First-principles data

Y$_{3}$AuSe$_{2}$ in Immm, #71
functional: r2SCAN+rVV10
spectral reflectance R(λ) at 450 nm: 28 %
spectral reflectance R(λ) at 550 nm: 41 %
spectral reflectance R(λ) at 633 nm: 37 %
spectral reflectance R(λ) at 650 nm: 37 %

Li$_{17}$Ag$_{3}$Sn$_{6}$ in P31m, #157
functional: r2SCAN
average Bader charge of Li: 0.85 e
average Bader charge of Ag: -0.97 e
average Bader charge of Sn: -1.93 e

HgSnAs2 in I-42d
functional: HSE06
theoretical fundamental gap including spin–orbit effects: 0.00 eV

Rb$_{8}$H$_{3}$S in R-3m, #166
functional: r2SCAN+rVV10
sliding energy barrier: 0.24 meV Å⁻²
interlayer slip barrier (harder-to-shear interface if there are two): 0.24 meV Å⁻²

Pt$_{2}$GeO$_{6}$ in C2/m, #12
functional: r2SCAN+rVV10
E$_{hull}$: 107 meV/atom
cohesive energy E$_{c}$: 4.69 eV per atom
density: 9.02 g cm⁻³
ΔE$_{f}$ with SOC: -0.992 eV per atom

CsI$_{2}$ in C2/m, #12
functional: r2SCAN+rVV10
atomic volume: 55.0 A^3/atom

Mg12RhIn3 in P4/mmm
functional: HSE06
B$_{0}$: 47 GPa

CsAgCuCl4 in P21/m
functional: r2SCAN+U+rVV10
magnetization M: 0.00 μ_B/atom

Ba$_{4}$IrAg$_{2}$ in C2/m, #12
functional: r2SCAN
stiffness coefficient c$_{11}$: 42.0 GPa
stiffness coefficient c$_{12}$: 18.7 GPa
stiffness coefficient c$_{13}$: 15.9 GPa
stiffness coefficient c$_{22}$: 40.1 GPa
stiffness coefficient c$_{23}$: 15.6 GPa
stiffness coefficient c$_{33}$: 23.0 GPa

cubic Y$_{2}$O$_{3}$ in Ia-3, #206, pair made of H in an interstitial position and Hf incorporated on the Y sublattice
functional: HSE06
remark: shallow levels aren't counted
max. stable charge state: 2 e
minimum stable charge: -1 e

BaMg(CO$_{3}$)$_{2}$ in R-3, #148, K incorporated on the Ba sublattice, in the growth that favours it most
functional: r2SCAN with HSE06 band edges
remark: further charges may be stable
defect formation energy at mid-gap: -0.96 eV

Tb$_{2}$Ni$_{3}$B$_{6}$ in Cmmm, #65
functional: r2SCAN
stiffness coefficient c$_{11}$: 360 GPa
stiffness coefficient c$_{12}$: 117 GPa
stiffness coefficient c$_{13}$: 114 GPa
stiffness coefficient c$_{22}$: 418 GPa
stiffness coefficient c$_{23}$: 92.7 GPa
stiffness coefficient c$_{33}$: 354 GPa

Cd$_{3}$SbI$_{3}$ in Pm-3m, #221
functional: r2SCAN
density: 6.111 g cm⁻³
average nearest-neighbour interatomic distance: 3.055 Å
a-axis lattice constant: 6.111 Å
mean distance between the iodine site and the 4 closest atoms: 3.055 Å

C14H30CoN2O16 in P-1
functional: HSE06
theoretical direct gap E$_{g}$^dir: 4.00 eV

BaHfSe$_{3}$ in Amm2, #38
functional: LDA
atomic volume: 26.9 A^3/atom

C$_{16}$H$_{16}$O$_{5}$ in P2$_{1}$, #4
functional: r2SCAN+rVV10
E$_{hull}$: 195 meV/atom
cohesive energy E$_{c}$: 5.02 eV per atom
density: 1.48 g cm⁻³

amorphous La2Hf2O7, W on Hf's site
functional: HSE06
remark: this method missed its lab check; a learned potential made the glass
standard deviation of the vertical +2 → +1 trap level above the valence band edge, taken over sites: 0.20 eV
standard deviation of the vertical +1 → +2 trap level above the valence band edge, taken over sites: 0.17 eV
standard deviation of the vertical +1 → 0 trap level above the valence band edge, taken over sites: 0.20 eV
standard deviation of the vertical 0 → +1 trap level above the valence band edge, taken over sites: 0.17 eV
standard deviation of the vertical 0 → -1 trap level above the valence band edge, taken over sites: 0.14 eV
standard deviation of the vertical -1 → 0 trap level above the valence band edge, taken over sites: 0.25 eV

HfZrO$_{2}$Se$_{2}$ in Pmm2, #25
functional: PBEsol
theoretical smallest valence-to-conduction band gap at the same k-point: 0.653 eV

YbNi$_{2}$P$_{2}$(100) surface in I4/mmm, #139, 11.5 Å film
functional: r2SCAN+rVV10
E$_{vac}$ − E$_{F}$: 4.09 eV

SrAl$_{2}$Sn$_{2}$ in I4/mmm, #139
functional: r2SCAN
atomic volume: 26.4 A^3/atom

Cu2Sb-type MnAlGe in P4/nmm, #129
functional: r2SCAN
density: 5.77 g cm⁻³
energy relative to the most stable decomposition products: 19 meV/atom
cohesive energy E$_{c}$: 3.76 eV per atom
density of states at the Fermi level: 0.31 per eV per atom
measured: density = 5.65 g/cm³ (tetragonal)

Ge10SiC in Cm, neutral Ge vacancy (site 4 of 10), 36-atom cell, from the pure elements
functional: PBEsol
formation enthalpy: 2.19 eV

Hf$_{7}$Sb$_{2}$As$_{2}$ in Imm2, #44
functional: r2SCAN
ħω_p (intraband, unscreened): 2.89 eV
minimum unscreened plasma energy over polarizations: 2.35 eV
lowest plasmon energy: 18.48 eV
solar absorptivity of the opaque material: 48 %
light transmittance τ$_{v}$ of a 10 nm layer: 27 %
spectral width of the indefinite-permittivity range: 0.00 eV

AuCu$_{2}$GaS$_{4}$ in I-42m, #121, +2% biaxial strain in the (001) plane, other dimensions held
functional: HSE06
theoretical band gap: 0.00 eV